compound, symmetry, method, result
SrAg₂SiSeS₃, P1, r2SCAN meta-GGA, isochoric heat capacity (50 K) 78.4 J/(mol K); isochoric heat capacity (100 K) 126.4 J/(mol K); isochoric heat capacity (200 K) 166.4 J/(mol K); isochoric heat capacity (298 K) 181.6 J/(mol K); isochoric heat capacity (600 K) 194.4 J/(mol K); isochoric heat capacity (1000 K) 197.6 J/(mol K)
PtSnS, Pca2₁, "r²SCAN, quasi-harmonic to first order, at constant pressure, with the electrons' part, if any", heat capacity at constant pressure at 300 K by r2SCAN 69.9 J/(mol K)